DFT results

- Pt2Ga3 in P-3m1: PBEsol second-order elastic constant C33 231.0 GPa, second-order elastic constant C44 49.93 GPa, ν (Hill average) 0.366, polycrystalline longitudinal sound velocity 4.176 km s⁻¹, S-wave velocity of the polycrystalline material 1.918 km s⁻¹, elastic-constant Debye temperature TD 253.9 K
- ScYAl2N4 in R3m: PBEsol second-order elastic constant C33 479.9 GPa, second-order elastic constant C44 137.8 GPa, ν (Hill average) 0.237, polycrystalline longitudinal sound velocity 9.025 km s⁻¹, S-wave velocity of the polycrystalline material 5.297 km s⁻¹, elastic-constant Debye temperature TD 798.1 K
- TiSiC2 in P-4m2: PBEsol second-order elastic constant C33 306.7 GPa, second-order elastic constant C44 64.81 GPa, ν (Hill average) 0.332, polycrystalline longitudinal sound velocity 8.979 km s⁻¹, S-wave velocity of the polycrystalline material 4.499 km s⁻¹, elastic-constant Debye temperature TD 663.7 K
- NaInSe2 in R-3m: PBEsol second-order elastic constant C33 61.10 GPa, second-order elastic constant C44 22.96 GPa, ν (Hill average) 0.250, polycrystalline longitudinal sound velocity 3.832 km s⁻¹, S-wave velocity of the polycrystalline material 2.213 km s⁻¹, elastic-constant Debye temperature TD 254.6 K